Formula  Space group  Theory  Real part of the dielectric constant at a wavelength of 633 nm  Imaginary part of the relative permittivity at 633 nm
YPd2B  P6222, hexagonal  r2SCAN  2.5  17
V3Mn  R-3m, rhombohedral  r2SCAN  1.2  33
Pd2CuGa6  P-3m1, trigonal  r2SCAN  -12  13
Hf2AuAl2  C2/m, monoclinic  r2SCAN  -0.48  19
CaNi2SiAs  I4mm, tetragonal  r2SCAN  0.96  8.4
HfTaNi6  P-6m2  r2SCAN  9.3  32
MgPt2  I41/amd  r2SCAN  -12  22
YMgZnGa  F-43m  r2SCAN  7.2  25
Ag8Zn2Al  C2/m, monoclinic  r2SCAN  -16  4.2
Sc4CSb2  I4/mmm, tetragonal  r2SCAN  6.5  8.3
Ba2MgGa3Al4  P-4m2  r2SCAN  3.5  31
Ba2Pd4In3Sn  P-4m2, tetragonal  r2SCAN  -13  11